Crystal & Space group & System & Method & Remark & Result \\
\hline
Mg$_{7}$Rh$_{3}$ & #12 & - & r2SCAN & - & C44 38.7 GPa; C55 16.6 GPa; C66 47.6 GPa; C15 9.0 GPa; C25 -8.6 GPa; C35 -9.0 GPa \\
Hf2TiSe4Te2 & C2/m & - & rVV10 & - & theoretical electronic band gap 0.00 eV \\
SbSe & #44 & - & HSE06 + spin-orbit coupling & - & undoped Seebeck coefficient at 300 K in the density-of-states scattering model -4 μV K⁻¹; undoped Seebeck coefficient at 600 K in the density-of-states scattering model 31 μV K⁻¹; undoped Seebeck coefficient at 900 K in the density-of-states scattering model 27 μV K⁻¹ \\
AgMg$_{2}$AlS$_{4}$ & #121 & at T = 600 K & r2SCAN & - & wavenumber below which modes carry 50% of the heat in a polycrystal with 100 nm grains 90 cm⁻¹; wavenumber below which modes carry 90% of the heat in a polycrystal with 100 nm grains 229 cm⁻¹ \\
AgPuSnCl6 & P-31c & - & r2SCAN+U & - & Bader partial charge averaged over Ag sites 0.63 e; Bader partial charge averaged over Pu sites 2.07 e; Bader partial charge averaged over Sn sites 1.40 e; Bader partial charge averaged over Cl sites -0.68 e \\
RhOF & #59 & - & r2SCAN+rVV10 & - & C44 23.1 GPa; C55 36.9 GPa; C66 60.0 GPa \\
A-type Tb$_{2}$O$_{3}$ (0001) surface & - & film 11.5 angstroms in thickness & r2SCAN & doubtful: the cell isn't fully relaxed & magnetization M 1.76 μB/atom \\
Cs2TlTaO4 & Imm2 & - & r2SCAN & - & energy above the ground-state hull 5 meV per atom; E$_{coh}$ per atom 5.08 eV/atom; density 6.05 g/cc; formation energy with SOC -2.217 eV/atom \\